According to PBEsol, rhombohedral WLi<sub>8</sub>O<sub>6</sub> in No. 148 has a conventional cell volume (hexagonal axes, Z = 3) of 382.1 Å³.
According to SevenNet-0 (machine-learned potential), monoclinic NiCoZr<sub>2</sub> in No. 11 has a volume of the unit cell (8 atoms) of 133.2 Å³.